At the GGA-PBEsol level, monoclinic AgS (C2/c) shows a density of states N(E) averaged over approximately EF ± 0.2 eV of 0.358 states/eV per atom and a mean Fermi velocity ⟨vF⟩ of 6.026 10⁵ m/s.
At the rVV10 level, CrNbS4 (P-6m2) (+1.2% biaxial strain in the (0001) plane) (remark: doubtful) shows a density of states N(E) averaged over approximately EF ± 0.2 eV of 0.560 states/eV per atom, an energy relative to the unstrained structure of 3.664 meV/atom and an average in-plane stress (tensile positive) of 2.582 GPa.
At the r²SCAN level, trigonal TaNbGe (P3m1) shows a density of states N(E) averaged over approximately EF ± 0.2 eV of 0.435 states/eV per atom and a mean Fermi velocity ⟨vF⟩ of 4.829 10⁵ m/s.
At the optB88-vdW level, WNbS2Se2 (P-6m2) shows a density of states N(E) averaged over approximately EF ± 0.2 eV of 0.478 states/eV per atom.
At the LDA (VWN) level, rock-salt SnSb shows a density of states N(E) averaged over approximately EF ± 0.2 eV of 0.451 states/eV per atom and a mean Fermi velocity ⟨vF⟩ of 13.49 10⁵ m/s.
At the MS2 level, hexagonal AuBaAs (P-6m2) shows a density of states N(E) averaged over approximately EF ± 0.2 eV of 0.240 states/eV per atom and a mean Fermi velocity ⟨vF⟩ of 2.711 10⁵ m/s.
At the GGA-PBE level, orthorhombic LuNiC2 (Amm2) shows a density of states N(E) averaged over approximately EF ± 0.2 eV of 0.276 states/eV per atom and a mean Fermi velocity ⟨vF⟩ of 3.942 10⁵ m/s.
According to DFT-LDA, cubic LiInGe (F-43m) (at the lattice parameters of LiInSn) has a density of states N(E) averaged over approximately EF ± 0.2 eV of 0.098 states/eV per atom.